Simulation summary

- tetragonal LuCu4Sc3O4Se4 [P4mm, tetragonal]: DFT (r2SCAN) total magnetic moment per formula unit 0.00 μB